Computed values

| formula | space group | case | method | remark | result |
|---|---|---|---|---|---|
| film of AlO2H(100) on La2SiO5(010) | - | - | r2SCAN+rVV10 | - | work of separation per unit area 0.82 J/m²; shortest nearest-neighbor distance across the interface 1.74 Å; interface dipole barrier 0.91 eV |
| Nb4Mn6CoSi | P-3m1 | - | DFT-r2SCAN | - | maximum on-site magnetic moment 2.55 Bohr magnetons; magnetization 0.00 T; Fermi-level spin polarization magnitude 0.00 %; energetic preference for ferromagnetism over the lowest-lying alternative ordering -62.2 meV per magnetic atom |
| CuGaSeS | I212121 | interstitial H, in the growth that favours it most | r2SCAN with HSE06 band edges | - | energy of formation for net charge +1 with the electron chemical potential at the VBM 1.02 eV; energy of formation for net charge -1 with the electron chemical potential at the VBM 3.20 eV |
| CuPt-ordered Ga0.5Al0.5As | R3m | C on the As site (C_As), site 3a at 0 0 0.12, in the growth that favours it most | r2SCAN with HSE06 band edges | - | energy of formation for net charge 0 with the electron chemical potential at the VBM 1.91 eV; energy of formation for net charge -1 with the electron chemical potential at the VBM 1.95 eV |
| single-layer PtSe2/ZrSiS | - | - | r2SCAN+rVV10 | - | work of adhesion W_adh for rigid separation 0.311 J/m²; monolayer–substrate separation 3.138 Å; work function Φ of the contact 4.877 eV; vacuum-level shift ΔE_vac upon sheet adsorption 0.097 eV |
| CaAuGa | Pnma | - | DFT-r2SCAN | - | intermediate-to-maximum principal plasma frequency ratio 0.96; flat-surface solar absorptance 40 %; visible light transmittance of a film 10 nm thick 26 %; −ε′/ε″ (300 nm) 0.15; reflectance R at λ = 300 nm 37 %; ΔR between polarizations at 300 nm 4 points |
| Ta6S | P-1 | neutral S vacancy, S-rich | DFT-r2SCAN | - | unrelaxed defect formation energy 3.87 eV; ΔM_net 0.0 Bohr magnetons |
| Rb2MnSbF6 | I4/mmm | - | r2SCAN+U shifted to the HSE06 gap | - | zero-frequency electronic refractive index 1.66; electronic dielectric constant 2.74; n(589 nm) 1.75; optical birefringence (λ → ∞) 0.032; optical birefringence at 589 nm 0.182; energy at which direct absorption first reaches 1 per micrometre 2.58 eV |
| AgFe2Mo3O12(010) | P-1 | terminated by O over O and AgO | r2SCAN+U | - | out-of-plane displacement of outer oxygen atoms (positive away from the slab centre) -0.05 Å |
| P21/c ZrO2(111) on Pnma SrH2(001) | - | - | r2SCAN+rVV10 | - | work of separation per unit area 1.27 J/m²; shortest nearest-neighbor distance across the interface 2.05 Å; interface dipole barrier 2.18 eV |
| NbNi3Al2 | P4/mmm | - | DFT-r2SCAN | - | Im ε_inter at ħω = 0.5 eV 37; Im ε_inter at ħω = 0.75 eV 21; Im ε_inter at ħω = 1 eV 17; Im ε_inter at ħω = 1.25 eV 16; Im ε_inter at ħω = 1.5 eV 14; Im ε_inter at ħω = 2 eV 9.6 |
| Y2AuGa | P21/m | - | DFT-r2SCAN | - | electronic density of states at the Fermi level N(EF) 0.37 per eV per atom |
| Al4PAs3 | Amm2 | - | DFT-HSE06 | - | calculated smallest direct gap 2.202 eV |
| InGaZnO4 | P2/m | defect pair of antisite Ga on the Zn sublattice and the In vacancy (Ga_Zn–V_In), an ordered alloy | DFT-r2SCAN | the host may rearrange around Ga_Zn–v_In(+1); Ga_Zn–v_In can rearrange into a lower defect; the host may rearrange around v_In(0) | binding energy Eb (positive if bound) for Ga_Zn^+1 + V_In^0 → (Ga_Zn–V_In)^+1 0.02 eV |
| Na4W11Si18 | P4/nmm | - | r2SCAN+rVV10 | - | volume 16.1 Å³ per atom |
| CSi3 | P3m1 | - | WC | - | density of states within about 0.4 eV of the Fermi energy 0.199 states/eV per atom |